crystal  symmetry  case  method  remark  result
cubic Cs2PtCl6(111) covered by InSe(0001) [P63/mmc]  -  -  r2SCAN+rVV10 with HSE06 band edges  -  valence offset (film less substrate) 1.85 eV; conduction offset (film less substrate) -0.18 eV
MgSiAsP  Cc, #9  P1-ordered, unlike-pair fraction 67%  SevenNet-0 (machine-learned potential)  -  energy relative to the I212121 order -0.670 meV/atom
SnBi  P6$_3$/mmc, #194  -  r2SCAN+rVV10  -  barrier to sliding 4.68 meV/Å²; barrier to sliding, at the harder gap if there are two 4.68 meV/Å²
CaVAsO$_6$  P$\bar{3}$1c, #163  -  r²SCAN  -  shear modulus 55.4 GPa; Young's modulus 145 GPa; Poisson ratio 0.31; density 4.14 g/cm³; hydrostatic bulk modulus 113 GPa; universal anisotropy index 1.4
Fe$_2$CuGa  I4/mmm, #139  -  r²SCAN  -  absorption of a small sphere in water (400 to 700 nm) 20 μm²/μm³; absorption of a small sphere in water (700 to 1350 nm) 5.3 μm²/μm³
Bi$_2$MnCrO$_6$  P1, #1  (110) surface, top layer O, then O and O, from the bulk band edges  r2SCAN+U  -  surface ionization energy 4.5 eV
CaCu$_2$Ga$_5$  Immm, #71  -  r²SCAN  -  field gradient Vzz (Ca) 1.45 ×10²¹ V/m²; field gradient's asymmetry (Ca) 0.32; quadrupole coupling size (Ca) 1.43 MHz; highest NQR line (Ca) 0.303 MHz; field gradient Vzz (Cu) 1.36 ×10²¹ V/m²; field gradient's asymmetry (Cu) 0.50
Sc$_2$Cu$_2$Zn$_3$  C2/m, #12  -  r²SCAN  -  elastic constant (C11) 133 GPa; elastic constant (C12) 69.3 GPa; elastic constant (C13) 79.2 GPa; elastic constant (C22) 168 GPa; elastic constant (C23) 78.6 GPa; elastic constant (C33) 155 GPa
NaHIBr  Cm, #8  -  HSE  -  theoretical least direct gap 4.77 eV; theoretical band gap with spin-orbit coupling 4.46 eV; theoretical least direct gap with spin-orbit coupling 4.50 eV
CuMg$_2$AlSe$_4$  I$\bar{4}$2m, #121  Al on the Mg site (AlMg), Δμ at the growth limit of lowest defect ΔH$_f$  r2SCAN with HSE06 band edges  further charges may be stable  formation energy with Fermi level at valence band top (charge +1) -0.97 eV; formation energy with Fermi level at valence band top (charge -1) 4.47 eV
La$_4$SnGeTe$_2$  P2/m, #10  -  r2SCAN+rVV10  -  permittivity at 633 nm (ε1) 7.3; permittivity at 633 nm (ε2) 8.4
Mn2Ni3Ir3  Pmmm  -  r²SCAN  -  field gradient Vzz (Mn) 1.24 ×10²¹ V/m²; quadrupole coupling size (Mn) 9.87 MHz; highest NQR line (Mn) 2.93 MHz
amorphous Hf57Si24Mg19 oxide  -  -  r2SCAN+rVV10  a learned potential made the glass; this method failed its lab check; its conductivities tend to be low  Allen-Feldman thermal conductivity (600 K) 0.897 W/(m K)
ZrIr  Pmma, #51  -  r²SCAN  -  energy of formation -1.0 eV per atom
VNi$_3$(101)/La$_2$Zr$_2$O$_7$(110) interface  -  -  r2SCAN+rVV10  this method failed a lab check: work of separation  work of separation 1.64 J/m²
Ba4InGa  P4/mmm  -  r2SCAN+rVV10  -  nearest neighbours (Ba–Ga) 3.48 Å; nearest neighbours (Ba–In) 3.60 Å